Computed values

## indium-gallium-zinc-oxygen glass (14.3 at.% In, 14.3 at.% Ga, 14.3 at.% Zn and 57.1 at.% O), interstitial copper atom (Cuᵢ), arithmetic mean over sites
HSE06 hybrid DFT results
remark: this method failed its lab check; a learned potential made the glass; only 1 of 6 sites gave a value
effective correlation energy U (charge +1): 1.17 eV
effective correlation energy U (charge 0): 0.14 eV

## amorphous La2Hf2O7, H on O's site, mean over sites
HSE06 hybrid DFT results
remark: this method failed its lab check; a learned potential made the glass; only 3 of 6 sites gave a value
effective correlation energy U (charge 0): -0.35 eV

## indium-oxygen glass (40 at.% In and 60 at.% O), selenium-for-oxygen substitution (Se_{O}), arithmetic mean over sites
HSE06 hybrid DFT results
remark: this method failed its lab check; a learned potential made the glass
effective correlation energy U (charge +1): -1.17 eV

## amorphous Al3O3N, interstitial O, mean over sites
HSE06 hybrid DFT results
remark: this method failed its lab check in oxides; a learned potential made the glass; only 1 of 6 sites gave a value
effective correlation energy U (charge 0): 1.30 eV

## lanthanum-oxygen glass (40 at.% La and 60 at.% O), interstitial carbon atom (Cᵢ), arithmetic mean over sites
HSE06 hybrid DFT results
remark: this method failed its lab check; a learned potential made the glass
effective correlation energy U (charge -3): 0.12 eV

## amorphous ZrO2, interstitial Ti, mean over sites
HSE06 hybrid DFT results
remark: this method failed its lab check; a learned potential made the glass
effective correlation energy U (charge +3): 1.05 eV
effective correlation energy U (charge +2): 0.58 eV

## Si₃N₄ glass, interstitial iron atom (Feᵢ), arithmetic mean over sites
HSE06 hybrid DFT results
remark: this method failed its lab check in oxides; a learned potential made the glass
effective correlation energy U (charge +2): 2.40 eV
effective correlation energy U (charge +1): 0.90 eV

## tin-oxygen glass (33.3 at.% Sn and 66.7 at.% O), interstitial chlorine atom (Clᵢ), arithmetic mean over sites
HSE06 hybrid DFT results
remark: this method failed its lab check; a learned potential made the glass
effective correlation energy U (charge 0): -0.68 eV

## niobium-oxygen glass (28.6 at.% Nb and 71.4 at.% O), interstitial nickel atom (Niᵢ), arithmetic mean over sites
HSE06 hybrid DFT results
remark: this method failed its lab check; a learned potential made the glass; only 2 of 6 sites gave a value
effective correlation energy U (charge +1): 0.58 eV

## tantalum-oxygen glass (28.6 at.% Ta and 71.4 at.% O), iron-for-tantalum substitution (Fe_{Ta}), arithmetic mean over sites
HSE06 hybrid DFT results
remark: this method failed its lab check; a learned potential made the glass
effective correlation energy U (charge -2): 2.27 eV

## germanium-arsenic-selenium glass (20 at.% Ge, 30 at.% As and 50 at.% Se), holes trapped by the film itself, arithmetic mean over sites
HSE06 hybrid DFT results
remark: this method missed its lab check; a learned potential made the glass
effective correlation energy U (charge +1): -0.24 eV